F-43m GaN(110) on F-43m SiC(110) / r²SCAN+rVV10 with HSE06 band edges / VBO (GaN relative to SiC) -0.872 eV / CBO (GaN relative to SiC) -0.0918 eV [experiment: the interface of SiC with GaN: valence band offset = 1.02 eV (in size, on 6H-SiC, type-II), conduction band offset = 0.62 eV (in size, on 6H-SiC, type-II)]
cubic AlAs(110)/tetragonal InGaAs2(100) [zincblende (110)] heterostructure, fit 2 / r²SCAN+rVV10 with HSE06 band edges (remark: not checked against measurements) / VBO (AlAs relative to InGaAs2) -0.83 eV / CBO (AlAs relative to InGaAs2) 0.59 eV
cubic SiGe(110)/tetragonal CuAlS2(101) heterostructure / r²SCAN+rVV10 with HSE06 band edges / VBO (SiGe relative to CuAlS2) 1.23 eV / CBO (SiGe relative to CuAlS2) -0.899 eV
tetragonal SnO2(101)/wurtzite-derived Mg2PN3(100) heterostructure / r²SCAN+rVV10 with HSE06 band edges / VBO (SnO2 relative to Mg2PN3) -1.11 eV / CBO (SnO2 relative to Mg2PN3) -3.41 eV
P63/mmc MoS2(0001) on P42/mnm GeO2(110) / r²SCAN+rVV10 with HSE06 band edges / VBO (MoS2 relative to GeO2) 3.45 eV / CBO (MoS2 relative to GeO2) 1.14 eV
rhombohedral Sr3P2O8(0001)/orthorhombic perovskite YScO3(110) heterostructure / r²SCAN+rVV10 with HSE06 band edges / VBO (Sr3P2O8 relative to YScO3) -1.56 eV / CBO (Sr3P2O8 relative to YScO3) -0.33 eV
orthorhombic GeSe(100)/tetragonal Rb2HgO2(110) heterostructure / r²SCAN+rVV10 with HSE06 band edges / VBO (GeSe relative to Rb2HgO2) 2.51 eV / CBO (GeSe relative to Rb2HgO2) 0.452 eV
hexagonal CdS(10-10)/orthorhombic AlInN2(110) [wurtzite (10-10)] heterostructure / r²SCAN+rVV10 with HSE06 band edges / VBO (CdS relative to AlInN2) 0.468 eV / CBO (CdS relative to AlInN2) 0.144 eV